First-principles data

- orthorhombic Cr3 Fe5 (Cmmm), under biaxial strain of -1% in the (001) plane: PBEsol (remark: doubtful) net magnetization 0.39 μ_B/atom
- Mg2Cr2O7 (C2/m), spins up-up-down: PBEsol net magnetization 0.06 μ_B/atom
- rhombohedral Cr1 Se2 (R3m): r2SCAN+rVV10 incompressibility 38 GPa
- K2MnNp2Se6 (C2/m): r2SCAN+rVV10 cell volume per atom 30.1 Å3/atom
- cubic ordered CdTe0.875Se0.125 (F-43m): r2SCAN+rVV10 and r2SCAN (remark: signs depend on the cell's orientation) piezoelectric strain tensor component d14 -5.1 pC/N
- monoclinic Al2 Te3 (Cc): r2SCAN+rVV10 cell volume per atom 31.7 Å3/atom
- monoclinic Al2 Ga1 Sb3 (Cc): perturbation theory (r2SCAN) optical dielectric constant (AMSET input) 11.5
- tetragonal Pd2 Pt1 Zr1 (P4/mmm): r2SCAN N(E_F) including spin-orbit coupling 0.18 per eV per atom
- MgHf3Ru4 (P4/mmm): r2SCAN ⟨V_Bader⟩(Mg) 5.3 Å³, ⟨V_Bader⟩(Hf) 12.7 Å³, ⟨V_Bader⟩(Ru) 21.9 Å³
- monoclinic Co1 F6 Pb1 Rb2 (C2/m): r2SCAN+U calculated E_g 3.92 eV
- HfZr2Ru4Ge4 (Immm): BEEF-vdW density of states within about 0.4 eV of the Fermi energy 0.676 states/eV per atom
- K2HoErTe4 (P2/m): HSE06 (remark: 4f levels left out) calculated E_g 1.93 eV